{"compound": "K2Ce2MnSe6", "space_group": "C2/m, No. 12", "method": "r2SCAN + SOC", "MAE/V [MJ/m³]": 0.042, "anisotropy energy E_ani [meV per magnetic atom]": 0.088, "magnetization due to electron spin [T]": 0.17}
{"compound": "Ir3Te2Se6", "space_group": "R-3", "method": "r2SCAN", "ratio of the second-largest to the largest principal plasma energy": 1, "solar-weighted absorptance of a planar surface [%]": 59, "daylight transmittance at a film thickness of 200 nm [%]": 0.00, "quasi-static Q_LSPR (−ε_1/ε_2) at 555 nm": 0.00, "reflectivity at 555 nm [%]": 41, "absolute reflectance anisotropy between polarizations at 555 nm [points]": 5}
{"compound": "CuPtO2", "space_group": "Pmna, No. 53", "method": "r2SCAN+U", "maximum sphere-projected spin moment [μB]": 0.64, "E(best non-AM order) − E(best AM order) [meV per magnetic atom]": -5.3}
{"compound": "Ti4C3Sb", "space_group": "P63/mmc, No. 194", "method": "r2SCAN", "wavelength of the dip in reflectivity [nm]": 470, "dip reflectivity R_dip [%]": 43}
{"compound": "CdGeN2", "space_group": "I-42d, No. 122", "system": "aluminum substituting for germanium, host decomposition products as atomic reservoirs", "method": "r2SCAN with HSE06 band edges", "remark": "further charges may be stable", "formation energy with the Fermi level at midgap [eV]": 1.80}
{"compound": "ZrMoN", "space_group": "P4/nmm, No. 129", "method": "PBEsol", "ρ [g/cm^3]": 8.45, "formation energy with respect to competing phases [meV/atom]": 27, "density of states at the Fermi energy [per eV per atom]": 0.43}
{"compound": "TaTc", "space_group": "Pm-3m, No. 221", "method": "linear response in r2SCAN", "electron-phonon coupling constant λ (r2SCAN)": 0.12}
{"compound": "BaZn2O3", "space_group": "Immm, No. 71", "system": "nitrogen substituting for oxygen, 4j site at (0.5, 0, 0.21)", "method": "r2SCAN with HSE06 band edges", "remark": "further charges may be stable", "transition level ε(3+/+) measured from the VBM [eV]": 0.65, "transition level ε(3+/+) measured down from the CBM [eV]": 2.50, "transition level ε(+/0) measured from the VBM [eV]": 0.82, "transition level ε(+/0) measured down from the CBM [eV]": 2.33, "transition level ε(0/-) measured from the VBM [eV]": 1.34, "transition level ε(0/-) measured down from the CBM [eV]": 1.81}
{"compound": "Ir3Sn2Ge2", "space_group": "C2/m, No. 12", "method": "r2SCAN", "DOS at the Fermi level [per eV per atom]": 0.50}
{"compound": "PdAuIn2", "space_group": "P4/mmm, No. 123", "method": "PBEsol", "cell volume per atom [Å³ per atom]": 18}
{"compound": "MgVCo2", "space_group": "P4/mmm, No. 123", "method": "r2SCAN", "abs. cross section per particle volume (small sphere in water, 400–700 nm) [μm²/μm³]": 9.0, "abs. cross section per particle volume (small sphere in water, 700–1350 nm) [μm²/μm³]": 3.2}
{"compound": "Sr2RhTaO6", "space_group": "I4/m", "system": "Nd on Sr's site, in the growth that favours it most", "method": "r2SCAN with HSE06 band edges", "remark": "further charges may be stable", "formation energy at the VBM for charge state +1 [eV]": -0.96}
{"compound": "Ti2Ta2NbRu5", "space_group": "P4/mmm", "system": "(101) surface, 12.0 Å film", "method": "HSE06", "E_vac − E_F [eV]": 3.6}
{"compound": "Sr4Bi2S", "space_group": "Cmce, No. 64", "method": "HSE06", "electronic part of the relative permittivity (ε_el)": 8.24, "refractive index": 2.87, "birefringence": 0.084, "R (below E_g)": 0.234, "electronic polarizability [Å³ per formula unit]": 44.3}
{"compound": "alpha-Ge", "system": "arsenic-aluminum pair (As(Ge)–Al(Ge))", "method": "HSE06", "E_b for p-type limit, E_F = E_v (energy released on pairing) [eV]": 0.60, "E_b for E_F = E_v + E_g/2 (energy released on pairing) [eV]": 0.60, "E_b for n-type limit, E_F = E_c (energy released on pairing) [eV]": 0.60, "E_b for neutral defects (energy released on pairing) [eV]": 1.35}
{"compound": "Cu3Ag", "space_group": "C2/m", "method": "r2SCAN", "nearest-neighbour spacing d(Cu–Cu) [Å]": 2.51, "nearest-neighbour Cu–Ag distance [Å]": 2.62}
{"compound": "Ho2SiO4Se", "space_group": "Pbcm, No. 57", "method": "r2SCAN", "static k value": 19}
{"compound": "NbV3Ru4", "space_group": "P4/mmm, No. 123", "method": "r2SCAN + SOC", "MAE/V [MJ/m³]": 0.0081, "anisotropy energy E_ani [meV per magnetic atom]": 0.0057}
{"compound": "CaSb4Te7", "space_group": "P-3m1, No. 164", "system": "n-type conduction", "method": "HSE06 + SOC", "S (900 K, doping 1e+19 cm⁻³) [uV/K]": -115, "S (900 K, doping 1e+20 cm⁻³) [uV/K]": -88}
{"compound": "BaSbTe3", "space_group": "P212121, No. 19", "method": "r2SCAN+rVV10", "elastic modulus c11 [GPa]": 35.1, "elastic modulus c12 [GPa]": 15.7, "elastic modulus c13 [GPa]": 23.5, "elastic modulus c22 [GPa]": 50.8, "elastic modulus c23 [GPa]": 23.1, "elastic modulus c33 [GPa]": 52.6}
{"compound": "gillespite-type SrCrSi4O10", "method": "r2SCAN+U", "strontium electric field gradient (V_zz) [×10²¹ V/m²]": 0.23, "Sr-site field-gradient asymmetry parameter": 0.00, "magnitude of the Sr quadrupole coupling constant [MHz]": 1.73, "highest nuclear quadrupole resonance frequency of strontium [MHz]": 0.288, "chromium electric field gradient (V_zz) [×10²¹ V/m²]": 6.61, "Cr-site field-gradient asymmetry parameter": 0.00}
{"compound": "PmYNb2O8", "space_group": "I-4, No. 82", "method": "r2SCAN", "remark": "4f levels left out", "distance to the convex hull [meV/atom]": 6, "ρ [g/cm^3]": 5.91}
{"compound": "HfTa2", "space_group": "P6/mmm, No. 191", "method": "HSE06", "lowest ω_opt(Γ) (< 0 if imaginary) [1/cm]": -46.47}
{"compound": "Na2S4O6·2H2O", "space_group": "C2, No. 5", "method": "r2SCAN", "remark": "signs depend on the cell's orientation", "piezoelectric tensor component e14 [C/m²]": 0.06, "piezoelectric tensor component e16 [C/m²]": 0.19, "piezoelectric tensor component e21 [C/m²]": 0.09, "piezoelectric tensor component e22 [C/m²]": 0.21, "piezoelectric tensor component e23 [C/m²]": 0.22, "piezoelectric tensor component e25 [C/m²]": -0.07}